Simulation summary

With DFT (r2SCAN), we obtain for the lanthanum palladium antimonide LaPd5Sb in R-3, #148 a shear elastic modulus of 32 GPa and a tensile modulus of 90 GPa.
With DFT (r2SCAN), we obtain for vlodavetsite (Ca2Al(SO4)2ClF2·4H2O) a ΔH_f of -2.0 eV per atom.
With DFT (r2SCAN), we obtain for intermetallic TiPt6Al in P4/mmm, #123 an imaginary dielectric function ε_2 (interband only) at 3 eV of 22 and an imaginary dielectric function ε_2 (interband only) at 5 eV of 5.8.
With DFT (r2SCAN), we obtain for Mg3PtO2(BO3)2 in C2/m, #12 an electric field gradient (EFG) V_zz at boron nuclei of 2.73 ×10²¹ V/m², an EFG asymmetry parameter η at the B site of 0.63, a magnitude of the B quadrupole coupling constant of 2.68 MHz and a highest nuclear quadrupole resonance frequency of boron of 1.42 MHz.
Calculations on La on Sr's site in Sr7GeN6 in Pbcn (site 8d at 0.2 0.39 0.12) with r2SCAN with HSE06 band edges yield a (0/1+) donor level above the valence band of 2.14 eV and a (0/1+) donor level below the conduction band of 0.01 eV.
Calculations on the β-Ga1.5In0.5O3/β-Ga1.75In0.25O3 heterojunction on a (010) β-Al0.25In0.5Ga1.25O3 substrate with a dielectric-dependent hybrid with spin–orbit coupling yield a conduction band offset E_c(second layer) − E_c(first layer) of 0.193 eV, a calculated E_g(first layer) of 4.416 eV and a calculated E_g(second layer) of 4.652 eV.
Calculations on the point defect H_i in ZrSiO4 in I41/amd, #141 with PBE0 yield a (1−/1+) transition level above the valence band of 5.12 eV.
Calculations on La3AlO6 in Cmc21 (at 600 K) with DFT (r2SCAN) yield a lattice thermal conductivity along the a axis of 1.7 W/m·K, a κ_lat (b axis) of 1.4 W/m·K and a κ_L,c of 2.3 W/m·K.
With r2SCAN+D3(BJ), we obtain for C3H3IO2 in Cmce (at 1.5 GPa) a maximum first-shell H–neighbour separation r_max of 1.083 angstrom and a ΔV/V of -9.710 %.
With DFT (r2SCAN), we obtain for Mn3Ni9Ga3Al in Pm-3m a μ_0M_s of 0.94 T and an electron spin polarisation at ε_F of -42 %.
With DFT (r2SCAN), we obtain for v_C-Cl_C in 4H-SiC in P63mc, #186 (remark: Cl_C–v_C(+5) may not be converged; Cl_C–v_C(+4) may not be converged) a (4+/5+) transition level above the valence band of -0.39 eV.
With DFT (r2SCAN), we obtain for ZrCu5/α-Ga2O3 (0001) an interfacial energy of -1.66 J/m².
With r2SCAN with spin–orbit coupling, we obtain for intermetallic FePd4Au3 in P4/mmm, #123 a magnetocrystalline anisotropy constant of -0.68 MJ/m³, a magnetocrystalline anisotropy energy of -0.53 meV per magnetic atom and a spin magnetization of 0.38 T.
With r2SCAN+rVV10 with HSE06 band edges, we obtain for the point defect v_Th in Rb4Th2(P2Se6)3 in P-1, #2 (Wyckoff 2i, x = 0.19, y = 0.78, z = 0.28, growth conditions giving the defect its lowest formation energy) (remark: further charges may be stable) a ΔH_f (E_F = E_VBM + E_g/2) of 0.89 eV.
With BEEF-vdW, we obtain for Ba2CoO3 in Immm a volume per atom of 17 Å^3/atom.
With DD-RSH-CAM, we obtain for Pd on Zr's site in ZrO2 in P42/nmc an E_ZPL (electron capture, initial charge -1) of 3.80 eV, a reorganization energy for electron capture by the q = -1 defect of 1.69 eV, a mean phonon energy ħω for electron capture at q = -1 of 49 meV, a classical electron capture barrier for charge state -1 of 0.66 eV, a photoluminescence peak energy for radiative recombination of a conduction-band electron with the defect in charge state -1 of 2.11 eV and an emission bandwidth at room temperature for electron capture by a center of charge -1 of 0.79 eV.
With DFT (r2SCAN), we obtain for TiVMoZn in P4mm a Zn 3d electron count per atom (filled states) of 9.9 and a centroid of the occupied Zn 3d PDOS (E_F = 0) of -7.20 eV.
With HSEsol+SOC, we obtain for intermetallic Pt3In in R-3m, #166 an electronic density of states near the Fermi level (within about 0.4 eV) of 0.505 states/eV per atom.
Calculations on MgGa2Te3Se in P1 with r2SCAN+rVV10 yield an energy separation between the two highest valence bands of 0.02 eV.
Calculations on Na2Cu2(P2O7)F2 in C2/c, #15 with PBEsol+U yield an electronic part of the relative permittivity (ε_el) of 2.89, an ε_0 − ε_∞ of 4.98, an index of refraction of 1.70, an optical anisotropy Δn of 0.064, a reflectance R (hν < E_g) of 0.067 and an α_el of 16.3 Å³ per formula unit.
Calculations on the rubidium lithium nickel fluoride Rb2LiNiF6 in I4/mmm, #139 with r2SCAN+U shifted to the HSE06 gap yield a refractive index at 589 nm (E ⊥ c) of 1.63 and a n_c(589 nm) of 1.52.
With r2SCAN+D3(BJ)-ATM, we obtain for RhClIBr in C2, #5 a ΔH_f of -0.8 eV per atom.
Calculations on RuAl (110)/LiF (110) with r2SCAN+rVV10 (remark: this method failed a lab check: a work of adhesion's change between two substrates) yield an interfacial cleavage energy of 0.68 J/m², a metal–substrate work of adhesion W_a (not exceeding 2σ_metal) of 0.68 J/m² and a wetting angle of 138 deg.
Calculations on Ti4MnNi3Pb2Sb2 in Cmm2, #35 with DFT (PBEsol) yield a bulk modulus K of 133 GPa.
With r2SCAN+rVV10 with HSE06 band edges, we obtain for BaMg2Bi2 (0001) on top of RuP2 (101) a conduction band offset E_c(film) − E_c(substrate) of -0.03 eV.
Calculations on AgSnF5 in C2/c with DFT (r2SCAN) yield an average QTAIM atomic volume of Ag of 20.6 Å³, an average QTAIM atomic volume of Sn of 9.4 Å³ and an average QTAIM atomic volume of F of 16.3 Å³.
With DFT (r2SCAN), we obtain for intermetallic MnPd15Zn4 in P4/mmm, #123 an avg. Bader charge (Mn) of 0.98 e, an avg. Bader charge (Pd) of -0.22 e and an avg. Bader charge (Zn) of 0.58 e.
With DFT (r2SCAN), we obtain for intermetallic Sc2CoNiGa in Imm2, #44 a plasma frequency of 3.50 eV, a root-mean-square Fermi velocity of 3.46 ×10⁵ m/s, a ρ_0 × λ of 14.8 ×10⁻¹⁶ Ω m², a smallest intraband plasma frequency of 2.29 eV, an ω_p,max of 4.40 eV and a ρλ product along the best axis of 10.0 ×10⁻¹⁶ Ω m².
With DD-RSH-CAM, we obtain for the point defect Sn_Bi in bismuth gallium sulfide Bi3GaS6 in Cmc21, #36 (Wyckoff position 8b at (0.19, 0.4, 0.07)) a (1−/1+) transition level above the valence band of 1.13 eV and a (1−/1+) transition level below the conduction band of 0.99 eV.
Calculations on Zr6RuCd2 in P-62m with OFR2 yield a volume per atom of 21 Å^3/atom.
Calculations on the CsC8Te (001) surface in P-1, #2 with DFT (r2SCAN) yield a γ_surf of 0.0 J/m².
Calculations on Hg2SeTe in P3m1 (at 0.5 GPa) with DFT (PBEsol) (remark: without LO-TO splitting) yield a highest Γ-point phonon frequency of 171 cm^-1.